Ce₄Pt₃Au (space group Pmm2, orthorhombic) by HSE06 (remark: another spin order may be lower) -> net magnetic moment 4.26 μB/formula unit
Ti₄CoNi₃ (space group Pmma, orthorhombic) by r2SCAN -> net magnetic moment 1.26 μB/formula unit
Au₈Mn₃Cu (space group C2/m, monoclinic) by HISS (remark: another spin order may be lower) -> total magnetic moment per formula unit 13.67 μB
V₆GaAs (space group Pm-3, cubic) by r2SCAN -> total magnetic moment 1.13 μB per formula unit
Mn₃Al₅ (space group P4/mmm, tetragonal) by r2SCAN (remark: other calculations of this phase find no net moment) -> total moment μ_tot 7.06 μB per formula unit
KCrTe₂ (space group R3m, rhombohedral) by r2SCAN -> net moment per formula unit 3.0 μB
Cs₂PoF₆ (space group P-3m1, trigonal) by HSE06 -> net moment 0.00 μB/formula unit
LaFe₂Ge (space group P6₃/mmc, hexagonal) by optPBE-vdW (remark: another spin order may be lower) -> total moment μ_tot 2.54 μB per formula unit
VReS₂Te₂ (space group P-6m2, hexagonal) by r2SCAN+D3(BJ) (remark: another spin order may be lower) -> net magnetic moment 1.14 μB/formula unit
Fe₃Ir₅B₂ (space group P4/mbm, tetragonal) by r2SCAN -> magnetic moment per formula unit 12.58 μB
SnCl₂ (space group Pmn2₁, orthorhombic) by r2SCAN+rVV10 -> net magnetic moment 0.00 μB/formula unit
In2AsTe (space group P4/mmm) by r2SCAN+rVV10 -> net moment per formula unit 0.00 μB
Ac₂PtN₃ (space group Immm, orthorhombic) by r2SCAN+rVV10 -> total moment μ_tot 0.00 μB per formula unit
NaAsS₂ (space group Cc, monoclinic) by r2SCAN+rVV10 -> net magnetic moment 0.00 μB/formula unit
α-MnTe (space group P6₃/mmc, hexagonal) by r2SCAN -> net moment 0.00 μB/formula unit
MnHC2O3 (space group P21/c) by r2SCAN -> magnetic moment 0.00 μB per formula unit
Ag16Zn8Sn7MoTe8S24 (space group Cm) by r2SCAN+rVV10 (remark: the magnetic order is undecided) -> net moment 1.97 μB/formula unit
Ca₄Ga₂As₂S₃ (space group R-3m, rhombohedral) by r2SCAN -> magnetic moment per formula unit 0.00 μB
B2 TlCl by r2SCAN -> total magnetic moment 0.00 μB/formula unit
CaCo₂Si₃ (space group Cmcm, orthorhombic) by r2SCAN+rVV10 -> total spin moment 0.00 μB/formula unit
K₂TaO₃F (space group I4mm, tetragonal) by r2SCAN+rVV10 -> magnetic moment per formula unit 0.00 μB
cubic RbPbCl₃ by r2SCAN -> magnetic moment 0.00 μB per formula unit
inverse spinel Mg₂SnO₄ (space group Imma, orthorhombic) by r2SCAN -> total spin moment 0.00 μB per formula unit
Zr₃Fe₂Ir (space group P4/mmm, tetragonal) by PBEsol -> net magnetic moment 0.91 μB per formula unit